Simulation summary

| crystal | space group | system | theory | remark | result |
|---|---|---|---|---|---|
| trigonal Sn2Ir2Zn | P-3m1 | (0001) surface plane, slab thickness = 11.0 Å | r²SCAN | - | work function 4.4 eV |
| D019 titanium trialuminide | - | - | r²SCAN | - | resistivity times mean free path along worst axis 12.9 ×10⁻¹⁶ Ω m² |
| rhombohedral Al2Ga4InSb7 | R3m | - | PET-OMat-S (machine-learned potential) | without LO-TO splitting | highest zone-center phonon frequency 311 cm-1 |
| orthorhombic ScGdS3 | Pnma | - | r²SCAN shifted to the HSE06 gap | - | refractive index at long wavelengths 2.60; electronic permittivity 6.76; refractive index at 589 nm 2.79; birefringence at long wavelengths 0.065; birefringence at 589 nm 0.084; Abbe number 10 |
| rhombohedral InZn8Ca3 | R3m | - | r²SCAN | - | shear modulus 19.1 GPa; Young's modulus 51.3 GPa; Poisson ratio 0.35; density 5.52 g/cm³; hydrostatic bulk modulus 55.6 GPa; universal anisotropy index 2.1 |
| Ce2NiB10 | Pbam | - | r²SCAN | - | unscreened plasma energy of free electrons 2.46 eV; least unscreened plasma energy over polarisations 2.07 eV; lowest plasmon 17.71 eV; sunlight absorbed by an opaque piece 51 %; daylight through a 10 nm film 35 %; width of hyperbolic range 0.00 eV |
| tetragonal Ru5Ti4Mg | P4/mmm | - | r²SCAN | - | interband ε2 (0.5 eV) 35; interband ε2 (0.75 eV) 16; interband ε2 (1 eV) 10; interband ε2 (1.25 eV) 11; interband ε2 (1.5 eV) 19; interband ε2 (2 eV) 30 |
| FeMoO4Cl | P4/nmm | - | r²SCAN+U | - | mean Bader charge (Fe) 1.94 e; mean Bader charge (Mo) 2.83 e; mean Bader charge (O) -1.04 e; mean Bader charge (Cl) -0.62 e |
| monoclinic InScY6N8 | C2/m | - | r²SCAN | - | lattice constant a 22.24 Å; lattice constant b 3.416 Å; lattice constant c 5.927 Å; density 5.965 g/cm³; mean distance to the nearest neighbour 2.387 Å; β of the conventional cell 95.35 ° |
| orthorhombic Au2PtMg6 | Immm | - | r²SCAN | - | states at the Fermi level 0.43 per eV per atom |
| rhombohedral C6H12PON3 | R3m | - | r²SCAN+rVV10 | - | mean Bader charge (C) 0.15 e; mean Bader charge (H) 0.06 e; mean Bader charge (P) 3.08 e; mean Bader charge (O) -1.53 e; mean Bader charge (N) -1.05 e |
| trigonal ordered Al0.5Ga0.5N | P3m1 | (1+1) SL | r²SCAN | - | volume 11 Å³/atom |
| tetragonal Ag5PO4Se | P4/nmm | (101) surface plane, terminated by 2 O, with O beneath, from the bulk band edges | HSE | - | surface ionization energy 6.1 eV |
| Y3RhAl3Sn2 | P-62m | - | r²SCAN | - | reflectance (450 nm) 51 %; reflectance (550 nm) 49 %; reflectance (633 nm) 51 %; reflectance (650 nm) 50 % |
| tetragonal HgMg4CaSi | P4/mmm | (001) surface plane | r²SCAN | - | surface energy 0.5 J/m2 |
| carbon nitride imide (C2HN3) | - | at 600 kelvin | r²SCAN | - | lattice thermal conductivity 49 W/(m K); lattice thermal diffusivity 10 mm²/s; isochoric heat capacity 4.74 MJ/(m³ K) |
| Y6Fe2Bi | Immm | - | r²SCAN | - | states at the Fermi level 0.63 per eV per atom |
| orthorhombic PdLa3Ge3 | Imm2 | - | r²SCAN | - | elastic constant (C44) 13.0 GPa; elastic constant (C55) 27.4 GPa; elastic constant (C66) 46.3 GPa |
| monoclinic TiCuBi2O6 | P21/c | - | r²SCAN | - | energy above hull 88 meV/atom; cohesive energy 4.76 eV/atom; density 8.45 g/cm³; formation energy with spin-orbit coupling -1.637 eV/atom |
| orthorhombic BiPb2Sr | Cmcm | - | r²SCAN+rVV10 | - | formation energy -0.4 eV/atom |
| tetragonal Ti2Zr2GeSi | P4mm | - | LAK | - | density of states within about 0.2 eV of the Fermi level 0.819 states/eV per atom |
| monoclinic Sn5BF13 | P21/c | In_Sn, Wyckoff position 4e (0.38, 0.16, 1.0), at the chemical potential limit most favorable to the defect | r²SCAN+rVV10 with HSE06 band edges | - | formation energy with Fermi level in mid gap 0.59 eV |
| CeScSb | I4/mmm | - | r²SCAN+rVV10 | - | resistivity times mean free path along worst axis 58.1 ×10⁻¹⁶ Ω m²; spin polarisation of current 37 % |
| tetragonal ZnIrFe2 | P4/mmm | - | r²SCAN | - | net magnetic moment 1.6 μB/atom |
| ZnSe2O5 | Pbcn | electrons | r²SCAN + spin-orbit coupling | - | highest power factor over relaxation time (300 K) 5.8 ×10¹⁰ W/(m K² s); highest power factor over relaxation time (600 K) 12 ×10¹⁰ W/(m K² s); highest power factor over relaxation time (900 K) 18 ×10¹⁰ W/(m K² s) |
| tetragonal germanium disulphide | P42/nmc | - | r²SCAN+D4 | - | calculated excess of a free layer's least direct gap over its band gap 0.21 eV; depth of a free layer's highest filled level below the vacuum's 5.92 eV; step in the vacuum level across a free layer 0.00 eV; calculated excess of a free layer's band gap over the crystal's 0.37 eV; net moment of a free layer 0 μB per nm² |
| In0.489Al0.511As | F-43m | disordered solid solution | HSE | - | calculated band gap with spin-orbit coupling 1.50 eV; calculated gap bowing 0.46 eV |
| orthorhombic PuNi2O6 | Pnnm | - | r²SCAN+U | - | mean Bader charge (Ni) 1.44 e; mean Bader charge (Pu) 2.72 e; mean Bader charge (O) -0.93 e |
| triclinic Ba(OH)I·4H2O | P-1 | - | r²SCAN+rVV10 | - | elastic constant (C44) 5.7 GPa; elastic constant (C55) 16.1 GPa; elastic constant (C66) 6.9 GPa; elastic constant (C14) 0.5 GPa; elastic constant (C15) -6.7 GPa; elastic constant (C16) -2.1 GPa |
| orthorhombic SrBa2S3 | Immm | (001) surface plane, slab thickness = 13.2 Å | r²SCAN | - | calculated smallest direct gap 2.472 eV |
| orthorhombic NiIrMnTa | Pmmm | - | HSE | - | net magnetic moment 0.7 μB/atom |
| sapphire (aluminum(III) oxide) | - | C_Al-C_O | HSE | the host may rearrange around C_Al–C_O(+7); C_Al–C_O(+7) may not be converged; a level of C_Al–C_O may be missing; shallow levels aren't counted | highest stable charge 7 e |